First-principles data

MgAl2(PO4)2(OH)2·8H2O (P-1)
functional: r²SCAN
hole effective mass at 4° from the a axis: 3.2 m_e
m* of holes at 16° from the c-axis: 16 m_e
hole effective mass m$_{h}$* at 7° from the b* axis: 44 m_e

Au$_{4}$In$_{2}$Ge (P$\bar{1}$, no. 2)
functional: r²SCAN
5d-projected local density of states at the Fermi level per eV per gold atom: 0.092
5s-projected local density of states at the Fermi level per eV per indium atom: 0.13
5p-projected local density of states at the Fermi level per eV per indium atom: 0.37
4s-projected local density of states at the Fermi level per eV per germanium atom: 0.086
4p-projected local density of states at the Fermi level per eV per germanium atom: 0.45